Computed values

trigonal CaZn2As2 [#164], conduction-band electrons by r²SCAN+SOC (remark: The undoped crystal's own electrons and holes change the coefficient by 10 μV/K or more up to 10¹⁸ per cm³ at 900 K, and the second set's often at heavier doping and lower temperature too. Those values hang on the gap, and on giving electrons and holes the same relaxation time. r2SCAN usually makes a gap too narrow. HSE06 gives these bands a gap of 1.18 eV) => maximum PF/τ at room temperature 15 ×10¹⁰ W/(m K² s), maximum PF/τ at 600 K 46 ×10¹⁰ W/(m K² s), maximum PF/τ at 900 K 83 ×10¹⁰ W/(m K² s)
cubic Ba2AuSb [#225] by LDA => average volume per atom 32.4 Å³/atom
orthorhombic Mg5Pd6Ga [#71] by r²SCAN => EFG V_zz (Ga) -0.80 ×10²¹ V/m², electric field gradient asymmetry η at the gallium nucleus 0.86, Ga quadrupolar coupling magnitude 3.32 MHz, position of the highest-frequency peak in the gallium NQR spectrum 1.85 MHz
monoclinic ZrO2 [#14] by r²SCAN => heat of formation -3.74 eV/atom [measured: formation enthalpy = -263.04 kcal/mol (α, monoclinic, single crystal, 298.15 K)]
monoclinic Cs2HgNbCl6 [#12] by r²SCAN+rVV10 => heat of formation -1.74 eV/atom
La3RuSn [Pm-3m] by PBEsol+DMFT => maximum dynamically screened moment of a d shell in the paramagnetic state 0.050 μB, largest unscreened (instantaneous) d-shell local moment 1.434 μB, effective mass enhancement 1.013
cubic In2O3, complex of a gallium substitutional on indium and a molybdenum substitutional on indium by r²SCAN => charge-state transition level (3+/2+) referenced to the VBM 1.12 eV, charge-state transition level (2+/+) referenced to the VBM 1.85 eV
4H-SiC [#186], complex of a phosphorus substitutional on carbon and hydrogen at an interstitial site by HSE => total magnetization for charge state q = +2 0 μB, total magnetization for charge state q = 0 0 μB
triclinic In2CrCl2F2 [#2] by r²SCAN+SOC => anisotropy constant K 0.25 MJ/m³, E_MAE 0.23 meV per magnetic atom
orthorhombic ordered Ba0.5Ca0.5Au [#38] by r²SCAN => interband ε_2 at 3 eV 7.8, interband ε_2 at 5 eV 6.1
ScCo6Al5 [Cmmm] by r²SCAN => nearest-neighbour bond length d(Co–Al) 2.45 Å, nearest-neighbour bond length d(Sc–Co) 2.53 Å
rhombohedral Eu3Hf3Sb4 [#166] by r²SCAN => heat of formation -0.67 eV/atom
Sr2Ga2S5 [Pbca], at 600 K by r²SCAN => cubic anharmonicity of the forces at classical thermal amplitudes as a percentage of the harmonic term 26, percent 4-phonon contribution to τ⁻¹ of heat-carrying phonons 10, Wigner coherence term as a percentage of total κ_L 36
trigonal Er2O2S [#164], hole carriers by r²SCAN+SOC => S (900 K, doping 1e+18 cm⁻³) 725 μV/K, S (900 K, doping 1e+19 cm⁻³) 527 μV/K, S (900 K, doping 1e+20 cm⁻³) 331 μV/K, S (900 K, doping 1e+21 cm⁻³) 146 μV/K
YF3 [P63/m] by r²SCAN shifted to the HSE06 gap => index of refraction at 589 nm for light polarized perpendicular to the c-axis 1.52, c-axis refractive index at 589 nm 1.54 [measured: YF3 (Pnma): refractive index = 1.46 (at 2500 nm)]
Co2AuSn [P4/mmm], +1% biaxial strain in the (100) plane by LDA => density of electronic states g(E) within roughly 0.2 eV on either side of the Fermi level 0.927 states/eV per atom, average electron speed at the Fermi level 1.884 10⁵ m/s, spin polarization near the Fermi level -60.05 %, largest local spin magnetic moment μ_spin 0.599 μB, strain energy E_s 2.545 meV atom⁻¹, average in-plane normal stress (+ tensile, − compressive) 3.001 GPa
rhombohedral Y8C3O [#166] by r²SCAN => unscreened plasma frequency 2.7 eV, square root of the mean-square Fermi velocity 0.35 ×10⁶ m/s, ω_log 21 meV, α²F(ω)/ω-weighted RMS phonon energy 29 meV, electron-phonon coupling constant λ times mean square phonon energy 240 meV², energy below which phonons contribute 50% of the EPC constant λ 19 meV
rhombohedral NaSr3SbO6 [#167], (01-12) facet by r²SCAN+rVV10 => surface formation energy 1.31 J/m²
RhO2 on diamond(110) by r²SCAN with HSE06 band edges (remark: this method failed its lab check) => n-type Schottky barrier height 3.60 eV, p-type Schottky barrier height 1.69 eV
monoclinic Rb2BiHBr6 [#8] by r²SCAN+rVV10 => heat of formation -1.20 eV/atom
tetragonal TaPt4Zn3 [#123] by r²SCAN => number of electrons in occupied 5d states per Ta atom 4.0, E_F-referenced center of mass of the occupied Ta 5d partial DOS -2.99 eV, number of electrons in occupied 5d states per Pt atom 9.2, E_F-referenced center of mass of the occupied Pt 5d partial DOS -3.76 eV, number of electrons in occupied 3d states per Zn atom 10, E_F-referenced center of mass of the occupied Zn 3d partial DOS -7.51 eV
cubic NdCu3Ru4O12 [#204] by r²SCAN (remark: 4f levels left out) => μ_net without 4f moments 4 μB per formula unit, μ₀M (excl. 4f moments) 0.23 T, P(E_F) in % without 4f magnetic moments -100
Y2RuIr3Si4 [C222], In substituting for Si (site 2 of 3), 1 in 12 by r²SCAN+SOC => density of electronic states g(E) within roughly 0.4 eV on either side of the Fermi level 0.450 states/eV per atom
tetragonal Sr3Zr2O7 [#139], (110) facet, a half-occupied layer of O termination above Sr3Zr2O3, from the bulk band edges by HSE => surface electron affinity 1.79 eV
SnIrSe4 [C2/m] by r²SCAN+rVV10 => EFG V_zz (Sn) -7.76 ×10²¹ V/m², electric field gradient asymmetry η at the tin nucleus 0.49
D03 FeCo3 by phonons alone in PBEsol, with the spins held in order, at 300 K => electron-phonon resistivity ρ_e-ph at room temperature 3.66 uOhm cm, phonon-limited electron mean free path at room temperature 39.1 nm
cubic La2S3 [#206] by r²SCAN+rVV10 => rigidity modulus 19.1 GPa, E-modulus 51.8 GPa, transverse contraction ratio 0.36, theoretical density 4.13 g/cc, bulk modulus −V(∂P/∂V) 60.7 GPa, universal anisotropy index A^U 0.06 [measured: La2S3 (cubic Ce2S3 type, I-43d): density = 5.01 g/cm³ (X-ray density from lattice constants, X-ray diffraction)]
monoclinic ZnGa5Al6Nb3O24 [#8], (20-1) facet by r²SCAN (remark: may be polar) => surface formation energy 1.34 J/m²
Ca2In3GaTe8 [Pm], +2.4% biaxial strain in the (010) plane by HSE (remark: without LO-TO splitting) => highest Γ-point phonon frequency 212 cm⁻¹
tetragonal La2Rh3AuSb4 [#115] by r²SCAN => average volume per atom 22.4 Å³/atom
hexagonal Th2IrAs2 [#194] by r²SCAN => ρ × λ (worst axis) 30.5 ×10⁻¹⁶ Ω m²
orthorhombic Ti4VB6 [#65] by r²SCAN => ρ × λ (worst axis) 27.5 ×10⁻¹⁶ Ω m²